Crystal & Space group & Functional & Result \\
\hline
Fe5PtCoNi3 & P4mm & DFT-PBEsol & unit cell volume (Z = 1) 113.9 Å³; volume per atom 11.39 Å³ \\
MnFe4Co2Pt & I4/mmm & MACE-MPA-0 (machine-learned potential) & unit cell volume (16 atoms) 198.9 Å³ \\
Hg2InSe & C2/m & PET-MAD-S 1.6+D3(BJ) (machine-learned potential) & unit cell volume (Z = 4) 443.4 Å³ \\
Zr2CuAs2 & P63/mmc & DFT-r2SCAN & unit cell volume (10 atoms) 179.8 Å³; volume per atom 17.98 Å³ \\
LiScRhPt & F-43m & LAK & unit cell volume 250.4 Å³; number of atoms in the cell 16; volume per atom 15.65 Å³ \\
Ca4Ti3O10 & I4/mmm & DFT-PBEsol & unit cell volume (Z = 2) 396.6 Å³ \\
SrMn15TeS15 & Cm & DFT-HSE06 & unit cell volume (Z = 2) 1196 Å³; volume per atom 18.68 Å³ \\
TiTaN2 & P-3m1 & DFT-PBE & unit cell volume (4 atoms) 41.73 Å³ \\